DFT results

In3B4 in R-3m was studied in r²SCAN, where its conventional cell volume (hexagonal axes, 63 atoms) equals 1018 Å³.

Within r2SCAN+SOC, Ga2NbTa2 in P4/mbm is found to have a conventional cell volume of 165.3 Å³ and a number of formula units Z of 2.

Within r²SCAN, MnRe3V2 in P-3m1 is found to have a conventional cell volume (6 atoms) of 82.32 Å³ and a volume per atom of 13.72 Å³.

Within r2SCAN+D3(BJ), InSBr in C2/m is found to have a conventional cell volume (12 atoms) of 344.4 Å³ and a volume per atom of 28.70 Å³.

Within AM05, SnFeLa3 in P4mm is found to have a conventional cell volume (5 atoms) of 138.7 Å³.

Within GGA-PBEsol, Ga2PdPtTi2 in P-6m2 is found to have a conventional cell volume (6 atoms) of 89.17 Å³.

Within r²SCAN, Ni6Pt2Co3FeV4 in C2 is found to have a conventional cell volume of 380.5 Å³ and a number of formula units Z of 2.

Si4C3Ge in Pmm2 was studied in DFT-LDA, where its conventional cell volume equals 96.70 Å³ and its number of formula units Z equals 1.

BiPb2AsO6 in P4/mmm was studied in GGA-PBEsol, where its conventional cell volume equals 142.5 Å³ and its number of atoms in the cell equals 10.

Within OFR2, Al2IrRu3Ti2 in P4/mmm is found to have a conventional cell volume (Z = 1) of 110.1 Å³ and a volume per atom of 13.76 Å³.

AlSr3SbO7 in I4mm was studied in r²SCAN, where its conventional cell volume (24 atoms) equals 315.1 Å³ and its volume per atom equals 13.13 Å³.

Within SevenNet-0 (machine-learned potential), InAl2P3 in Imm2 is found to have a conventional cell volume (Z = 2) of 269.6 Å³.

BiTlF6 in R-3 was studied in r²SCAN, where its conventional cell volume (hexagonal axes) equals 397.2 Å³ and its number of formula units Z equals 3.

InCaSeS in R3m was studied in GGA-PBEsol, where its conventional cell volume (hexagonal axes, 12 atoms) equals 286.9 Å³.

Within r²SCAN, NpPtPb2O6 in C2/m is found to have a conventional cell volume of 299.8 Å³, a number of formula units Z of 2 and a volume per atom of 14.99 Å³.

Within r²SCAN, β-Cr2P2O7 is found to have a conventional cell volume (Z = 2) of 258.1 Å³.